With DFT-HSE06, we obtain for Zr4PdAg [P4/mmm] a mean atomic volume of 20.7 A^3/atom. Calculations on YAu2Ga2 [P4/nmm] with DFT-PBEsol yield an electronic DOS in a window of about ±0.2 eV centered on the Fermi energy of 0.483 states/eV per atom.